Simulation summary

Fe2MoTi3 (space group P4/mmm); PBEsol+DMFT; linear specific heat coefficient γ: 11.022 mJ/(mol K²)